Simulation summary

| Crystal | Space group | System | Method | Remark | Result |
|---|---|---|---|---|---|
| La2 O6 W1 | #19 | - | r2SCAN | - | refractive indices for light polarised (along a) 2.118; refractive indices for light polarised (along b) 2.085; refractive indices for light polarised (along c) 2.093 |
| Hf3 Pb1 | #223 | - | PET-OMat-S (machine-learned potential) | - | volume 22.5 Å³ per atom |
| Al3 Mg1 Pd2 | #191 | - | r2SCAN | - | reflectance (450 nm) 60 %; reflectance (550 nm) 67 %; reflectance (633 nm) 74 %; reflectance (650 nm) 75 % |
| In1 La12 Sn3 | #123 | Al atom occupying a Sn lattice site (Al_Sn) (site 1 of 2), 1 in every 6 substituted | r2SCAN | - | substitution energy 1.27 eV |
| Ca3 Rh6 Si5 | #59 | - | r2SCAN | - | nearest neighbours (Rh–Si) 2.29 Å; nearest neighbours (Ca–Si) 2.88 Å; nearest neighbours (Ca–Rh) 2.97 Å |
| Ca1 Cs3 O8 V2 | #12 | - | r2SCAN | - | mean Bader basin volume (Cs) 34.1 Å³; mean Bader basin volume (Ca) 12.1 Å³; mean Bader basin volume (V) 7.4 Å³; mean Bader basin volume (O) 17.9 Å³ |
| Mn3 Sn1 Zr2 | #194 | - | r2SCAN | - | states at the Fermi level per eV per atom of its element (Zr 4d) 0.61; states at the Fermi level per eV per atom of its element (Mn 3d) 0.37; states at the Fermi level per eV per atom of its element (Sn 5s) 0.009; states at the Fermi level per eV per atom of its element (Sn 5p) 0.15 |
| Ca4 Hf4 O11 | #6 | - | r2SCAN | - | mean electron effective mass 0.85 electron masses |
| amorphous aluminum titanium oxide (Ti/(Al+Ti) = 0.38) | - | - | r2SCAN+rVV10 | a learned potential made the glass; this method failed its lab check; its conductivities tend to be low | Allen-Feldman thermal conductivity (600 K) 1.74 W/(m K) |
| GaAs(100) [F-43m] grown on ZnGeAs2(100) [I-42d], coincidence cell 2 | - | - | r2SCAN+rVV10 | - | shortest distance across 2.40 Å |
| B1 I3 | #176 | P = 6 GPa | r2SCAN+D3(BJ) | - | lowest optical phonon at the zone centre (negative if imaginary) 52.03 cm⁻¹ |
| orthorhombic YMnO3 | - | - | r2SCAN+U | - | electron density of states mass 2.1 m_e; effective density of conduction states at 300 K 7.7e+19 per cm³; distance to the next conduction band of its spin 0.44 eV; distance to the conduction bottom of the other spin 1.92 eV; hole mass 2.6 m_e; hole density of states mass 2.8 m_e |